Calculated properties

Calculations on Ga1 Mn2 V1 (space group I4/mmm) with r2SCAN meta-GGA (remark: doubtful) yield a volume of the conventional unit cell of 110.8 Å³ and a number of atoms in the cell of 8.